First-principles data

Compound; Symmetry; Functional; Result
LaYO2Te; I4mm; r2SCAN shifted to the HSE06 gap; "computed onset above band gap 0.78 eV; onset of direct absorption at 10 per μm 3.11 eV; direct absorption at 589 nm 0.00 per μm; efficiency of an ideal solar cell 0.5 μm thick by direct absorption 2.9 %"
SbInTe2; R-3m; PET-OMAD-S (machine-learned potential); lowest optical phonon at the zone centre (negative if imaginary) 63.72 cm⁻¹
Ba3Sc2PuO9; P-3m1; DFT (r2SCAN); "hole mass (in the ab plane) 2.2 m_e; hole mass (along c) 21 m_e"
CdZn2STe2; I-4m2; DFT (r2SCAN); lowest optical phonon at the zone centre (negative if imaginary) 39.35 cm⁻¹